1. zincblende cadmium telluride: PBEsol unit cell volume 274.8 Å³, number of atoms in the cell 8
2. Ti3C2Ge [P63/mmc]: PBEsol unit cell volume (Z = 2) 144.0 Å³
3. RhAs [Pnma]: LDA unit cell volume (8 atoms) 120.8 Å³
4. LaTiNbO₆ [#33]: r2SCANh unit cell volume (36 atoms) 450.0 Å³
5. MgZn₃S₄ [#25]: SevenNet-0 (machine-learned potential) unit cell volume 167.5 Å³, number of atoms in the cell 8, volume per atom 20.94 Å³
6. Sb6SeTe8 [C2/m]: r2SCAN+D3(BJ) unit cell volume (Z = 2) 964.8 Å³, volume per atom 32.16 Å³
7. Rh₃HgInS₂ [#166]: r2SCAN unit cell volume (hexagonal axes, Z = 3) 379.5 Å³, volume per atom 18.07 Å³
8. Cd₄SSe₂Te [#12]: PET-OMAD-S (machine-learned potential) unit cell volume 366.4 Å³, number of formula units Z 2